Simulation summary

Calculations on In₂SeS in No. 156 with HSE06 with spin–orbit coupling yield a Seebeck coefficient at zero doping and 600 K with 1/τ(E) ∝ DOS(E) of -858 μV/K and a Seebeck coefficient at zero doping and 900 K with 1/τ(E) ∝ DOS(E) of -575 μV/K.
Calculations on Mo₈W₃Ta in No. 65 with r2SCAN meta-GGA yield a mean ε2 over 800–2500 nm (interband only, no Drude term) of 25.